Compound & Symmetry & Functional & Result \\
\hline
TaVO4 & Cmmm & PET-OMat-S (machine-learned potential) & unit cell volume 138.4 Å³; number of formula units Z 2 \\
Ba2SrAlO & P4/mmm & DFT-LDA & unit cell volume (5 atoms) 143.4 Å³ \\